Ti2PtAl3 (space group Cmmm) by r²SCAN -> density of states at the Fermi level with spin-orbit coupling 0.34 per eV per atom, cohesive energy including spin-orbit coupling 4.92 eV per atom
Cs5SbS4Br2 (space group Amm2) by HSE06 -> computed minimum direct band gap 3.59 eV, computed band-gap energy (incl. SOC) 3.58 eV, computed min. direct gap (incl. SOC) 3.59 eV
Ta5MnRu4 (space group P4/mmm) by r²SCAN -> unscreened plasma frequency 4.35 eV, root-mean-square Fermi velocity 3.77 ×10⁵ m/s, λ × ρ0 11.5 ×10⁻¹⁶ Ω m², lowest plasma frequency ωp 3.27 eV, maximum plasma frequency 4.81 eV, figure of merit ρλ along the optimal transport axis 9.86 ×10⁻¹⁶ Ω m²
K2YbI4 (space group I4/mmm) by r2SCAN+rVV10 shifted to the HSE06 gap -> long-wavelength limit of the optical refractive index n∞ 1.74, high-frequency dielectric constant 3.03, index of refraction at 589 nm 1.79, long-wavelength birefringence 0.023, birefringence Δn at 589 nm 0.037, Abbe's number 19
Cs2ThBr5Cl (space group I4mm) by r2SCAN+rVV10 -> energy above the ground-state hull 10 meV per atom, cohesive energy 4.01 eV per atom, mass density 4.60 g/cm³, formation energy E_f calculated with spin–orbit coupling (SOC) -2.157 eV per atom
Nb3C2As (space group P6_3/mmc) by r²SCAN -> worst-axis ρ0λ 11.0 ×10⁻¹⁶ Ω m²
Sc2Rh3Ga (space group R-3m) by r²SCAN -> mass density 7.98 g/cm³, formation energy ΔEcp relative to the most competing phases 164 meV per atom, cohesive energy 5.41 eV per atom, total density of states (TDOS) at EF 0.47 per eV per atom
Sr4Se3S (space group P4/mmm), Cr on Sr's site, site 2h at 0.5 0.5 0.25 by r2SCAN+rVV10 with HSE06 band edges -> number of unpaired electrons (q = +1) 3, number of unpaired electrons (q = 0) 4, number of unpaired electrons (q = -1) 5
Sb2GaN2As (space group P3m1) by HSE06 -> computed VBM–CBM gap 0.72 eV
amorphous O-Hf-Si-N (18.2 at.% Hf, 18.2 at.% Si and 18.2 at.% N, balance O), electrons trapped by the film itself, ⟨…⟩ over sites by HSE06 (remark: this method failed its lab check in oxides; a learned potential made the glass) -> acceptor ionization energy (0/1−) 3.81 eV, (0/1−) level's depth below the conduction band minimum 0.57 eV, (1−/2−) level relative to the valence band maximum 4.17 eV, (1−/2−) level's depth below the conduction band minimum 0.21 eV, (0/2−) level relative to the valence band maximum 3.99 eV, (0/2−) level's depth below the conduction band minimum 0.39 eV
RuIn3 (space group P4_2/mnm), indium 3d5/2 core state by HSE06 -> core-level-to-VBM binding energy difference 441.16 eV
AcMgGeBr (space group R-3m) by HSE06 -> computed VBM–CBM gap 1.36 eV
HgPbP14 (space group Pnma), point defect S(P), Wyckoff position 8d at (0.14, 0.05, 0.14) by HSE06 -> (1+/1−) level relative to the valence band maximum 1.62 eV, (1+/1−) level's depth below the conduction band minimum 0.42 eV
Rh4AgGa5 (space group P4/mmm) by r²SCAN -> electron occupation of the 4p subshell per gallium atom 2.1, centre of gravity of the occupied Ga 4p states with respect to the Fermi energy -4.76 eV
YScSi (space group P4/nmm) by MACE-MPA-0 (machine-learned potential) -> elastic stiffness coefficient c44 44.14 GPa, νH 0.224, polycrystalline longitudinal sound velocity 5.745 km/s, S-wave velocity of the polycrystalline material 3.426 km/s, θD from elastic constants 398.6 K
tetragonal Nd2O2Te(103) on a rhombohedral La2GeI2(0001) substrate by r2SCAN+rVV10 -> separation work 0.31 J/m^2, shortest interatomic distance across the interface 3.30 Å, interface dipole potential -0.27 eV